DFT results

Sr₂AgPbCl₈ (strontium silver lead chloride) [P1̄] by r2SCAN+rVV10 → net magnetic moment 0.0 μB/atom
YSnF₇ (yttrium tin fluoride) [P2₁/c], (001) surface, terminated by F over F, F (out of SnF), Sn (out of SnF) and 2 F by r2SCAN → filled surface states above valence top 1.16 eV, tensile surface stress averaged over directions 0.8 N/m
intermetallic ScMg₂Rh [I4/mmm] by r2SCAN → absorption of a small sphere in water (400 to 700 nm) 22 μm²/μm³, absorption of a small sphere in water (700 to 1350 nm) 5.0 μm²/μm³
Tb₇RhBr₁₂ (terbium rhodium bromide) [R3̄] by r2SCAN+rVV10 → bulk modulus 18 GPa
Ru2CuZn [P4mm] by PBEsol → resistivity times mean free path, ρλ (mean over directions) 10.85 10⁻¹⁶ Ω m², resistivity times mean free path, ρλ (in the basal plane) 8.271 10⁻¹⁶ Ω m², resistivity times mean free path, ρλ (along c) 28.79 10⁻¹⁶ Ω m², Poisson's ratio (Hill average) 0.282, longitudinal speed of sound in a polycrystal 5.770 km/s, transverse speed of sound in a polycrystal 3.180 km/s
amorphous Ge₀.₇Al₀.₃O₁.₈₅ deposited on 4H-SiC by r2SCAN with hybrid band edges (remark: a learned potential made the glass; this method failed a lab check: barrier for electrons) → electron barrier -0.005 eV
intermetallic TbPtSn [Pnma] by r2SCAN → root mean square Fermi speed 0.52 ×10⁶ m/s, coupling weighted logarithmic mean phonon energy 9.4 meV, coupling weighted root mean square phonon energy 11 meV, lambda times mean square phonon energy 58 meV², phonon energy below which half of lambda lies 9.3 meV, highest phonon energy 24 meV
intermetallic Sr₂RhPtGa₄ [Amm2] by r2SCAN → permittivity at 633 nm (ε1) -8.5, permittivity at 633 nm (ε2) 12